ZrSi₂CGe₂ in Imm2, orthorhombic, under biaxial strain of +3% in the (100) plane
functional: PBEsol
N(E) within ~0.2 eV of EF: 0.335 states/eV per atom
average in-plane stress (tensile positive): 6.668 GPa

C₁₂H₁₀Cl₃P in C2/c, monoclinic
functional: r2SCAN+rVV10
C–H nearest-neighbor distance: 1.08 Å
nearest-neighbour C–C distance: 1.39 Å
C–P nearest-neighbor distance: 1.80 Å
P–Cl nearest-neighbor distance: 2.02 Å

CaMg2Rh2 in P4/mbm
functional: r2SCAN
elastic modulus c11: 152 GPa
elastic modulus c12: 57.6 GPa
elastic modulus c13: 57.1 GPa
elastic modulus c33: 124 GPa
elastic modulus c44: 36.3 GPa
elastic modulus c66: 41.8 GPa

(101̄2) YAgTe₂ surface in P3m1, trigonal, terminated by Te over Y, from the bulk band edges
functional: HSE06
surface electron affinity (EA): 3.63 eV

C7H8S3 in P212121
functional: r2SCAN+rVV10
mean Bader effective charge QB of C: -0.14 e
mean Bader effective charge QB of H: 0.07 e
mean Bader effective charge QB of S: 0.14 e

MgZn₂O₃ in I4/mmm, tetragonal, under biaxial strain of -0.8% in the (001) plane
functional: PET-MAD-S 1.6 (machine-learned potential)
κl,avg (300 K): 14.18 W/m-K
300 K lattice thermal conductivity (LTC) transverse to the c axis: 15.68 W/m-K
lattice thermal conductivity (κxx + κyy + κzz)/3 at 300 K with one isotope per element: 14.45 W/m-K

Pt₃Ni₂In in P4/mmm, tetragonal
functional: LDA
largest single-site spin moment (m_max): 0.000 μ_B
spin polarization near EF: -25.13 %

Hf₂NbCo₂ in Immm, orthorhombic
functional: r2SCAN
Hf-5d N(EF) per eV per Hf atom: 0.73
Nb-4d N(EF) per eV per Nb atom: 0.73
Co-3d N(EF) per eV per Co atom: 0.57

Pd₂Zn₅ in C2/c, monoclinic
functional: r2SCAN
width of the hyperbolic frequency range: 0.00 eV
mean imaginary part of the interband dielectric function from 800 to 2500 nm: 42

ScNbPd₂Sn₂ in Pmn2₁, orthorhombic, 300 K
functional: r2SCAN
phonon frequency below which 50% of the heat is carried: 52 cm^-1
phonon frequency below which 90% of the heat is carried: 101 cm^-1

melt-quenched amorphous S₄₃Se₃₈Sb₁₉
functional: r2SCAN+rVV10
remark: a learned potential made the glass; this method failed its lab check; its conductivities tend to be low
harmonic Allen-Feldman heat conductivity at 300 K: 0.141 W/m-K
thermal diffusivity α at 300 K: 0.106 mm²/s

CaZn5 in P6/mmm, (10-10) surface, ending in half a plane of CaZn over Zn
functional: r2SCAN
electron work function: 3.01 eV